1. quaternary Heusler CoFeMnSi: r2SCAN net magnetic moment 4.0 μB/formula unit
2. CaB2C2 (space group I4/mcm, #140): r²SCAN+rVV10 net moment 0.00 μB/formula unit